{"formula": "Au2CoTe5", "sg": "No. 164", "xc": "r²SCAN+rVV10", "net magnetic moment [μB per formula unit]": 0.00}
{"formula": "AuTlTe2", "sg": "No. 10", "xc": "r2SCAN", "net magnetic moment [μB per formula unit]": 0.00}
{"formula": "TiRb2Si6O15", "sg": "No. 9", "xc": "r2SCAN", "net magnetic moment [μB per formula unit]": 0.00}
{"formula": "Rb3In4I7", "sg": "R3", "xc": "HSE06", "net magnetic moment [μB per formula unit]": 0.00}
{"formula": "RhRbCsCl4Br2", "sg": "No. 119", "xc": "LDA", "remark": "another spin order may be lower", "net magnetic moment [μB per formula unit]": 1.05}
{"formula": "HoLiSe2", "sg": "No. 166", "xc": "HISS", "remark": "other calculations of this phase find no net moment", "net magnetic moment [μB per formula unit]": 4.0}
{"formula": "β-berlinite (AlPO4)", "xc": "r2SCAN", "net magnetic moment [μB per formula unit]": 0.00}
{"formula": "BeAg2SiS4", "sg": "No. 82", "xc": "r2SCAN", "net magnetic moment [μB per formula unit]": 0.00}
{"formula": "AlFeSi", "sg": "No. 99", "xc": "r2SCAN", "net magnetic moment [μB per formula unit]": 0.00}
{"formula": "AlO2H", "sg": "No. 160", "xc": "PBEsol", "net magnetic moment [μB per formula unit]": 0.00}
{"formula": "Mn2K2RbF7", "sg": "No. 139", "xc": "r2SCAN", "remark": "not the ground state", "net magnetic moment [μB per formula unit]": 10.00}
{"formula": "Ta2KRbTe2O12", "sg": "No. 44", "xc": "r2SCAN", "net magnetic moment [μB per formula unit]": 0.00}
{"formula": "CrAgP2S6", "sg": "No. 13", "xc": "r²SCAN+rVV10", "net magnetic moment [μB per formula unit]": 0.00}
{"formula": "KNaAl2Te4", "sg": "I-4", "xc": "HSE06", "net magnetic moment [μB per formula unit]": 0.00}
{"formula": "In2MnS2Se2", "sg": "No. 1", "xc": "r²SCAN+rVV10", "remark": "another spin order may be lower", "net magnetic moment [μB per formula unit]": 5.00}
{"formula": "BeZnTe2", "sg": "No. 122", "xc": "r2SCAN", "net magnetic moment [μB per formula unit]": 0.00}
{"formula": "Li2BaPu2O7", "sg": "I4/mmm", "xc": "r2SCAN", "net magnetic moment [μB per formula unit]": 0.00}
{"formula": "Zn2BeO3", "sg": "Imm2", "xc": "HSE06", "net magnetic moment [μB per formula unit]": 0.00}
{"formula": "CrV", "sg": "No. 221", "xc": "r2SCAN", "net magnetic moment [μB per formula unit]": 0.71}
{"formula": "AgZr2Si", "sg": "No. 10", "xc": "r2SCAN", "net magnetic moment [μB per formula unit]": 0.00}
{"formula": "Rh2CaO6", "sg": "No. 162", "xc": "r2SCAN", "remark": "other calculations of this phase find no net moment", "net magnetic moment [μB per formula unit]": 4.00}
{"formula": "HgMnCa4O6", "sg": "No. 12", "xc": "BLYP+U", "remark": "another spin order may be lower", "net magnetic moment [μB per formula unit]": 5.00}
{"formula": "NiMn", "sg": "No. 123", "xc": "revPBE+D3", "remark": "in its own antiferromagnetic order", "net magnetic moment [μB per formula unit]": 0.00}
{"formula": "Pt5Pr4Sr", "sg": "No. 63", "xc": "BEEF-vdW", "remark": "4f moments left out", "net magnetic moment [μB per formula unit]": 0.00}
{"formula": "CaFe2O4-type In2SrO4", "xc": "r2SCAN", "net magnetic moment [μB per formula unit]": 0.00}
{"formula": "CdPoO3", "sg": "No. 198", "xc": "r²SCAN+rVV10", "net magnetic moment [μB per formula unit]": 0.00}
{"formula": "Bi4Th3Sr", "sg": "No. 65", "xc": "r2SCAN", "net magnetic moment [μB per formula unit]": 0.00}
{"formula": "InZn3Co8Mn4", "sg": "No. 221", "xc": "r2SCAN", "remark": "another spin order may be lower", "net magnetic moment [μB per formula unit]": 23.35}
{"formula": "In4Pd2Mg5", "sg": "No. 55", "xc": "r2SCAN", "net magnetic moment [μB per formula unit]": 0.00}
{"formula": "BiAc3Se3", "sg": "No. 161", "xc": "r2SCAN", "net magnetic moment [μB per formula unit]": 0.00}
{"formula": "CoMnB2", "sg": "No. 31", "xc": "revPBE", "remark": "other calculations of this phase find no net moment", "net magnetic moment [μB per formula unit]": 1.97}
{"formula": "Cu3Au-type MnPd3", "xc": "LDA", "remark": "other calculations of this phase find no net moment", "net magnetic moment [μB per formula unit]": 4.45}